Computed values

crystal  symmetry  theory  result
TiTeS  P21/m  r²SCAN+rVV10  imaginary part of the interband dielectric function at 3 eV 6.8; imaginary part of the interband dielectric function at 5 eV 5.1
Nb$_4$V$_3$Mo$_4$  C2/m  r2SCAN  imaginary part of the interband dielectric function at 0.5 eV 109; imaginary part of the interband dielectric function at 0.75 eV 57; imaginary part of the interband dielectric function at 1 eV 40; imaginary part of the interband dielectric function at 1.25 eV 33; imaginary part of the interband dielectric function at 1.5 eV 31; imaginary part of the interband dielectric function at 2 eV 29
LaCuSn$_3$  Cmmm  r2SCAN  imaginary part of the interband dielectric function at 0.5 eV 93; imaginary part of the interband dielectric function at 0.75 eV 46; imaginary part of the interband dielectric function at 1 eV 33; imaginary part of the interband dielectric function at 1.25 eV 28; imaginary part of the interband dielectric function at 1.5 eV 25; imaginary part of the interband dielectric function at 2 eV 20
Cu$_{13}$Al$_3$  Amm2  r2SCAN  imaginary part of the interband dielectric function at 0.5 eV 100; imaginary part of the interband dielectric function at 0.75 eV 32; imaginary part of the interband dielectric function at 1 eV 15; imaginary part of the interband dielectric function at 1.25 eV 8.0; imaginary part of the interband dielectric function at 1.5 eV 5.3; imaginary part of the interband dielectric function at 2 eV 4.0
C6H8FeN10O2S2  C2/c  r²SCAN+rVV10  imaginary part of the interband dielectric function at 3 eV 0.64; imaginary part of the interband dielectric function at 5 eV 0.59
Co$_5$B$_2$P  I4/mcm  r2SCAN  imaginary part of the interband dielectric function at 3 eV 12; imaginary part of the interband dielectric function at 5 eV 9.1
Pd$_4$SiP  Pnma  r2SCAN  imaginary part of the interband dielectric function at 3 eV 13; imaginary part of the interband dielectric function at 5 eV 7.5
CaPd$_8$Cu$_4$  I4/mmm  r2SCAN  imaginary part of the interband dielectric function at 3 eV 14; imaginary part of the interband dielectric function at 5 eV 4.8